r2SCAN+rVV10 gives AsKS₂ in Cc, No. 9 a volume of the unit cell of 872.3 Å³ and a number of formula units Z of 8.
r2SCAN+rVV10 predicts that CrSe₂ in Cmcm, No. 63 has a conventional cell volume (Z = 4) of 244.1 Å³.